Computed values

compound & symmetry & theory & result \\
\hline
Pd5In6 & Immm & r2SCAN & occupation n_4d per Pd atom 9.4; E_F-referenced center of mass of the occupied Pd 4d partial DOS -3.39 eV; occupation n_5s per In atom 1.0; E_F-referenced center of mass of the occupied In 5s partial DOS -6.51 eV; occupation n_5p per In atom 2.0; E_F-referenced center of mass of the occupied In 5p partial DOS -3.73 eV \\
Mg4RhCu & P4/mmm & r2SCAN & average Bader volume per Mg atom 7.3 Å³; average Bader volume per Rh atom 38.3 Å³; average Bader volume per Cu atom 35.1 Å³ \\